DFT results

Within DFT (r2SCAN), Ti$_{2}$WAl (space group Fm-3m) is found to have a mean Bader basin volume V$_{Bader}$ of Ti of 10.8 Å^3, a mean Bader basin volume V$_{Bader}$ of W of 26.0 Å^3 and a mean Bader basin volume V$_{Bader}$ of Al of 16.1 Å^3.

HfCuSi (space group Pnma) was studied in DFT (r2SCAN), where its mean Bader basin volume V$_{Bader}$ of Hf equals 13.9 Å^3, its mean Bader basin volume V$_{Bader}$ of Cu equals 13.6 Å^3 and its mean Bader basin volume V$_{Bader}$ of Si equals 17.4 Å^3.

Li$_{2}$InSbBr$_{6}$ (space group R-3) was studied in r2SCAN+rVV10, where its mean Bader basin volume V$_{Bader}$ of Li equals 3.9 Å^3, its mean Bader basin volume V$_{Bader}$ of In equals 32.3 Å^3, its mean Bader basin volume V$_{Bader}$ of Sb equals 20.2 Å^3 and its mean Bader basin volume V$_{Bader}$ of Br equals 38.4 Å^3.

Cu$_{4}$Zn$_{5}$ (space group I4/mmm) was studied in DFT (r2SCAN), where its mean Bader basin volume V$_{Bader}$ of Cu equals 12.6 Å^3 and its mean Bader basin volume V$_{Bader}$ of Zn equals 12.7 Å^3.

(C6H18N2)Cl2 (space group P-1) was studied in r2SCAN+rVV10, where its mean Bader basin volume V$_{Bader}$ of C equals 8.7 Å^3, its mean Bader basin volume V$_{Bader}$ of H equals 5.4 Å^3, its mean Bader basin volume V$_{Bader}$ of N equals 8.8 Å^3 and its mean Bader basin volume V$_{Bader}$ of Cl equals 34.5 Å^3.

TiNbN$_{2}$ (space group P4/mmm) was studied in DFT (r2SCAN), where its mean Bader basin volume V$_{Bader}$ of Ti equals 8.1 Å^3, its mean Bader basin volume V$_{Bader}$ of Nb equals 10.5 Å^3 and its mean Bader basin volume V$_{Bader}$ of N equals 11.0 Å^3.

Within DFT (r2SCAN), HfPt$_{5}$Zn$_{4}$ (space group P4/mmm) is found to have a mean Bader basin volume V$_{Bader}$ of Hf of 12.4 Å^3, a mean Bader basin volume V$_{Bader}$ of Pt of 19.3 Å^3 and a mean Bader basin volume V$_{Bader}$ of Zn of 10.1 Å^3.

Ca2VO4 (space group I-42d) was studied in r2SCAN+U, where its mean Bader basin volume V$_{Bader}$ of Ca equals 12.6 Å^3, its mean Bader basin volume V$_{Bader}$ of V equals 8.8 Å^3 and its mean Bader basin volume V$_{Bader}$ of O equals 17.5 Å^3.

PdSbSe$_{3}$ (space group P2$_{1}$/m) was studied in r2SCAN+rVV10, where its mean Bader basin volume V$_{Bader}$ of Pd equals 16.5 Å^3, its mean Bader basin volume V$_{Bader}$ of Sb equals 21.4 Å^3 and its mean Bader basin volume V$_{Bader}$ of Se equals 25.9 Å^3.

Within r2SCAN+rVV10, Ba$_{3}$AlP$_{3}$ (space group Cmce) is found to have a mean Bader basin volume V$_{Bader}$ of Ba of 29.2 Å^3, a mean Bader basin volume V$_{Bader}$ of Al of 6.5 Å^3 and a mean Bader basin volume V$_{Bader}$ of P of 39.3 Å^3.

Ba$_{4}$InReO$_{8}$ (space group Cmmm) was studied in DFT (r2SCAN), where its mean Bader basin volume V$_{Bader}$ of Ba equals 23.8 Å^3, its mean Bader basin volume V$_{Bader}$ of In equals 11.1 Å^3, its mean Bader basin volume V$_{Bader}$ of Re equals 10.1 Å^3 and its mean Bader basin volume V$_{Bader}$ of O equals 14.1 Å^3.

Within DFT (r2SCAN), Rb$_{2}$KAl$_{3}$F$_{12}$ (space group R-3m) is found to have a mean Bader basin volume V$_{Bader}$ of Rb of 27.7 Å^3, a mean Bader basin volume V$_{Bader}$ of K of 17.6 Å^3, a mean Bader basin volume V$_{Bader}$ of Al of 3.0 Å^3 and a mean Bader basin volume V$_{Bader}$ of F of 14.5 Å^3.

C$_{12}$H$_{8}$Ag$_{2}$N$_{4}$ (space group C2/c) was studied in r2SCAN+rVV10, where its mean Bader basin volume V$_{Bader}$ of Ag equals 23.5 Å^3, its mean Bader basin volume V$_{Bader}$ of C equals 9.5 Å^3, its mean Bader basin volume V$_{Bader}$ of N equals 12.9 Å^3 and its mean Bader basin volume V$_{Bader}$ of H equals 6.0 Å^3.

VNCl$_{4}$ (space group P-1) was studied in r2SCAN+U+rVV10, where its mean Bader basin volume V$_{Bader}$ of V equals 8.1 Å^3, its mean Bader basin volume V$_{Bader}$ of N equals 14.2 Å^3 and its mean Bader basin volume V$_{Bader}$ of Cl equals 27.8 Å^3.

Ti$_{6}$AlSb (space group Amm2) was studied in DFT (r2SCAN), where its mean Bader basin volume V$_{Bader}$ of Ti equals 14.5 Å^3, its mean Bader basin volume V$_{Bader}$ of Al equals 22.4 Å^3 and its mean Bader basin volume V$_{Bader}$ of Sb equals 28.6 Å^3.

Y$_{2}$FeIn$_{3}$ (space group P6$_{3}$/mmc) was studied in DFT (r2SCAN), where its mean Bader basin volume V$_{Bader}$ of Y equals 18.4 Å^3, its mean Bader basin volume V$_{Bader}$ of Fe equals 19.6 Å^3 and its mean Bader basin volume V$_{Bader}$ of In equals 27.3 Å^3.